compound	symmetry	case	method	result
Hf4ZrCo5	P4/mmm	(110) surface, 4.4 Å film	PBEsol+DMFT	γ_el 21.90 mJ/(mol K²)
cubic Ca₂AgSn	#225	-	r²SCAN	lowest optical-branch frequency at the BZ center (negative for an imaginary mode) 52.44 cm-1; directionally averaged linear coefficient of thermal expansion (CTE) at 300 K 19.13 10⁻⁶/K; overall Grueneisen parameter (T = 300 K) 1.640; constant-pressure heat capacity (Cp) at 300 K 100.52 J/(mol K); entropy (298.15 K) 180.04 J/(mol K)